Computed values

The (10-10) surface of LaInO3 (P63cm) (ending in O over LaInO, O and LaInO3) was studied in r2SCAN meta-GGA, where its filled surface-state position with respect to the VB maximum equals 0.29 eV and its direction-averaged surface stress (tensile positive) equals 0.4 N/m.
The (011) facet of orthorhombic yttrium tungstate (O (out of 3 O) termination above O, WO, O, O, O, 2 O (out of 3 O) and O) was studied in r2SCAN meta-GGA, where its filled surface-state position with respect to the VB maximum equals 1.25 eV and its direction-averaged surface stress (tensile positive) equals 1.0 N/m.
The (100) facet of jeppeite (potassium hexatitanate) (half a layer of O termination above K) was studied in r2SCAN meta-GGA, where its filled surface-state position with respect to the VB maximum equals 0.13 eV and its direction-averaged surface stress (tensile positive) equals -0.5 N/m.
Within r2SCAN meta-GGA, the (011̄2) facet of holmium oxyfluoride (R3̄m, rhombohedral) (OF termination above Ho) (remark: 4f levels left out) is found to have a filled surface-state position with respect to the VB maximum of 0.30 eV and a direction-averaged surface stress (tensile positive) of 2.6 N/m.
Within r²SCAN+U, the (110) facet of Fe₂O₉S₂ (C2/m, monoclinic) (half a layer of O termination above O, S, half a layer of O and Fe) is found to have a filled surface-state position with respect to the VB maximum of 0.44 eV, an unoccupied surface-state depth (Ec − Ess) of 0.14 eV and a direction-averaged surface stress (tensile positive) of 0.3 N/m.
The (100) facet of barium hexathiohypodiphosphate (P2₁/c, monoclinic) (S termination above S and Ba) was studied in r²SCAN+rVV10, where its filled surface-state position with respect to the VB maximum equals 0.13 eV and its direction-averaged surface stress (tensile positive) equals 0.2 N/m.
The (001) facet of CaO₁₀S₃ (P2₁/c, monoclinic) (O (out of 3 O) termination above O, S, O, 2 O (out of 3 O), SO, O, O, CaO₂, 2 S, CaO₂, O, O, SO, 3 O, O, S, O, O, S, O, 3 O, SO and 2 O) was studied in r2SCAN meta-GGA, where its filled surface-state position with respect to the VB maximum equals 0.32 eV and its direction-averaged surface stress (tensile positive) equals 0.4 N/m.
Within r2SCAN meta-GGA, the (101̄2) facet of BaCaCr₂O₈ (P3̄m1, trigonal) (O termination above CrO₃) is found to have a filled surface-state position with respect to the VB maximum of 0.54 eV, an unoccupied surface-state depth (Ec − Ess) of 0.17 eV and a direction-averaged surface stress (tensile positive) of 0.7 N/m.